Calculations on Dy2Mn3Co7 (P-3m1) (transition: Curie) with r2SCAN linear response yield a MFA Curie temperature from linear-response Jij of 1962 K, a linear-response Curie–Weiss temperature ΘCW of 1170 K, a magnon bandwidth from linear-response theory of 995 meV and a linear-response spin-wave stiffness constant of 403 meV Å².